{"formula": "manganese iron silicide (Mn3FeSi4)", "sg": "R3", "xc": "r2SCAN meta-GGA", "remark": "metallic, and in good metals electrons carry most of the heat", "Pugh ratio (K/G)": 1.70, "longitudinal elastic wave velocity (v_l) [km s⁻¹]": 7.56, "shear wave velocity [km s⁻¹]": 4.35, "mean sound speed [km s⁻¹]": 4.83, "Debye temperature (Θ_D) [K]": 635, "minimum lattice thermal conductivity [W m⁻¹ K⁻¹]": 1.8}
{"formula": "Y3CoRh", "sg": "P21/m", "xc": "r2SCAN meta-GGA", "remark": "metallic, and in good metals electrons carry most of the heat", "Pugh ratio (K/G)": 3.13, "longitudinal elastic wave velocity (v_l) [km s⁻¹]": 3.96, "shear wave velocity [km s⁻¹]": 1.87, "mean sound speed [km s⁻¹]": 2.11, "Debye temperature (Θ_D) [K]": 220, "minimum lattice thermal conductivity [W m⁻¹ K⁻¹]": 0.53}
{"formula": "C14H12Cl2N2O", "sg": "P-1", "xc": "r2SCAN+rVV10", "Pugh ratio (K/G)": 2.82, "longitudinal elastic wave velocity (v_l) [km s⁻¹]": 3.55, "shear wave velocity [km s⁻¹]": 1.74, "mean sound speed [km s⁻¹]": 1.96, "Debye temperature (Θ_D) [K]": 267, "minimum lattice thermal conductivity [W m⁻¹ K⁻¹]": 0.82}
{"formula": "Sr6SeS5", "sg": "C2/m", "xc": "r2SCAN+rVV10", "Pugh ratio (K/G)": 1.51, "longitudinal elastic wave velocity (v_l) [km s⁻¹]": 5.11, "shear wave velocity [km s⁻¹]": 3.03, "mean sound speed [km s⁻¹]": 3.36, "Debye temperature (Θ_D) [K]": 330, "minimum lattice thermal conductivity [W m⁻¹ K⁻¹]": 0.68}